First-principles data

At the HISS+SOC level, BaPdZn2 (R-3m) (on the lattice of BaCuZn2) shows a density of states N(E) averaged over approximately EF ± 0.2 eV of 0.532 states/eV per atom and an average electron speed at the Fermi level of 5.724 10⁵ m/s. According to r2SCAN+rVV10, Ta2IrTe6 (C2/m) has a nearest-neighbour bond length d(Ir–Te) of 2.64 Å and a nearest-neighbour bond length d(Ta–Te) of 2.75 Å. According to r2SCAN+rVV10, Rb3Ce3ZrSe8 (R-3m) has a rubidium electric field gradient (Vzz) of -4.81 ×10²¹ V/m², a (Vxx − Vyy)/Vzz at the Rb site of 0.14, a modulus of the rubidium nuclear quadrupole coupling e²Qq/h of 15.5 MHz, a highest nuclear quadrupole resonance frequency of rubidium of 7.79 MHz, a zirconium electric field gradient (Vzz) of 0.52 ×10²¹ V/m² and a (Vxx − Vyy)/Vzz at the Zr site of 0.00. According to DFT (PBEsol), Ti2AgH2 (I4/mmm) (on the lattice of Ti2FeH2) has a minimum optical phonon frequency ω_min at the Γ point (imaginary modes negative) of 179.5 cm⁻¹. According to PBEsol+DMFT, WTiSi2C4 (P3m1) has a largest persistent d-electron local moment in the paramagnet of 0.094 μ_B and a maximum instantaneous local moment of a d shell of 1.465 μ_B. According to r2SCAN meta-GGA, CaCuF4 (I4/mcm) (at 600 K) has a wavenumber below which vibrational modes carry 50% of the heat current of 61 cm⁻¹ and a wavenumber below which vibrational modes carry 90% of the heat current of 233 cm⁻¹. At the r2SCAN meta-GGA level, LiSn4Se8 (F-43m) shows a magnetization M of 0.00 μ_B/atom. According to r2SCAN meta-GGA, GeNbO4(101) (I4_1md) (remark: may be polar) has an E_surf of 0.41 J m-2.